| Crystal | Space group | Functional | Centre wavenumber of the strongest Raman band [cm-1] | Raman peak area percent (strongest line) | Raman efficiency (strongest line) [×10⁻⁹ per cm per sr] | Total Raman efficiency S_tot [×10⁻⁹ per cm per sr] | Average ion-clamped dielectric constant |
|---|---|---|---|---|---|---|---|
| Ag2AlSbTe4 | I-4, #82 | r2SCAN+rVV10 and r2SCAN | 115 | 41 | 11000 | 26000 | 10.93 |
| SrGa2Se2S2 | Cccm, #66 | r2SCAN+rVV10 and r2SCAN | 259 | 36 | 1500 | 4300 | 5.32 |
| AgMg2AlTe4 | I-42m, #121 | r2SCAN+rVV10 and r2SCAN | 118 | 34 | 450 | 1300 | 6.06 |
| La2MgO2Se2 | P-4m2, #115 | r2SCAN | 440 | 30 | 170 | 560 | 5.19 |
| YCu2ScO4 | P-3m1, #164 | r2SCAN | 108 | 31 | 97 | 310 | 5.09 |
| Cu2Al2Se3S | C2 | r2SCAN | 247 | 32 | 940 | 2900 | 6.71 |
| Hf2ZrPt4Sb4 | I-42m | r2SCAN | 165 | 33 | 2200 | 6500 | 15.60 |
| CaAu2GeSe2S2 | C2 | r2SCAN+rVV10 and r2SCAN | 238 | 37 | 3500 | 9500 | 6.69 |
| Sr2ScAlO5 | Ima2 | r2SCAN | 87 | 23 | 16 | 69 | 3.50 |